DFT results

- K3Au3As2 (No. 166), neutral K(Au) center, pure-element reservoirs, 32-atom supercell: MS0 (remark: doubtful: it includes the strain energy of another functional's geometry) defect formation energy 1.3 eV
- Rh2PtCuAl8 (No. 21), neutral Al(Cu) center, pure-element reservoirs, 48-atom supercell: DFT-r2SCAN (remark: doubtful) defect formation energy 0.6 eV
- Ca8Pt5Au (No. 82), neutral V(Pt) center (site 1 of 2), pure-element reservoirs, 28-atom supercell: DFT-HSE06 (remark: doubtful: it includes the strain energy of another functional's geometry) defect formation energy 1.4 eV
- InGa5P3As3 (P3m1), neutral Li interstitial, 36-atom cell, from the pure elements: DFT-HSE06 (remark: doubtful: it includes the strain energy of another functional's geometry) defect formation energy 0.7 eV
- cubic La2O3 (Ia-3), neutral La vacancy (site 1 of 2), 40-atom cell, La-rich: DFT-PBEsol defect formation energy 13.1 eV
- tetravanadium heptoxide (V4O7) (No. 2), neutral v(V) center, V-rich growth conditions: r2SCAN+U defect formation energy 4.2 eV
- La23Pt7Cd4 (No. 186), neutral V(Cd) center, Cd-rich growth conditions: DFT-r2SCAN defect formation energy 1.9 eV
- HfSn2GeO8 (No. 115), neutral V(O) center (next to 1 Ge and 2 Sn), pure-element reservoirs, 24-atom supercell: MS2 (remark: doubtful: it includes the strain energy of another functional's geometry) defect formation energy 4.3 eV